Simulation summary

Compound & Space group & Theory & Result \\
\hline
Na2Pd3 & C2/m & PET-OMat-S (machine-learned potential) & conventional cell volume 210.6 Å³; number of atoms in the cell 10 \\
RbCoF3 & Pm-3m & r2SCANh & conventional cell volume 69.25 Å³; number of formula units Z 1 \\
BaSrZr2O6 & I-42m & DFT (PBEsol) & conventional cell volume (20 atoms) 283.2 Å³; volume per atom 14.16 Å³ \\
Ge5Si & Imm2 & HSE06 hybrid DFT & conventional cell volume (Z = 2) 269.0 Å³ \\